Simulation summary

Y<sub>10</sub>Ge<sub>6</sub>C (#162)
functional: r²SCAN
formation enthalpy: -0.9 eV per atom

HfPt<sub>2</sub>Sn (#225)
functional: LDA
formation enthalpy: -0.8 eV per atom